DFT results

Crystal; Space group; Theory; Curie temperature TC [K]; T_MFA [K]; Curie–Weiss θ [K]; Spin wave (SW) bandwidth WSW [meV]
V₂MgO₂F₆; C2, monoclinic; r2SCAN+U; 47; 182; 181; 175